Crystal & Space group & Method & Remark & Highest optical phonon frequency at Γ [cm-1] \\
\hline
V2Ba2O7 & P-1, no. 2 & DFT-r2SCAN & without LO-TO splitting & 935 \\
La4RhLi3 & Pmm2 & PET-MAD-S 1.6 (machine-learned potential) & doubtful: it relaxed to a cell whose proportions differ from the given one's by over 8%; without LO-TO splitting & 362 \\
Cs4Ag2PAs & Amm2 & PET-MAD-S 1.6 (machine-learned potential) & without LO-TO splitting & 278 \\
Al5CuRh4 & P4/mmm, no. 123 & SOGGA11 & without LO-TO splitting & 381 \\
ZnCs2Cl4 & I4/mmm, no. 139 & r2SCAN+D3(BJ)-ATM & without LO-TO splitting & 225 \\
NiCoNb4 & I422, no. 97 & DFT-r2SCAN & without LO-TO splitting & 314 \\
HfV2C2 & Immm & DFT-HSE06 & without LO-TO splitting & 710 \\
GaSb2BAs4 & P3m1 & DFT-r2SCAN & without LO-TO splitting & 532 \\